Computed values

Compound & Symmetry & Method & Result \\
\hline
Li₂GeO₃ & Cmc2₁ & r2SCAN meta-GGA & unit cell volume 253.4 Å³; number of formula units Z 4 \\
Y₂CoAgO₆ & R-3 & PET-OMat-S (machine-learned potential) & unit cell volume (hexagonal axes, 30 atoms) 363.4 Å³ \\
Ta₂WMo₂ & Fmmm & PET-OMAD-S (machine-learned potential) & unit cell volume 324.5 Å³; number of formula units Z 4 \\
TiTaW₂ & F-43m & EAM (force field) & unit cell volume (16 atoms) 269.0 Å³ \\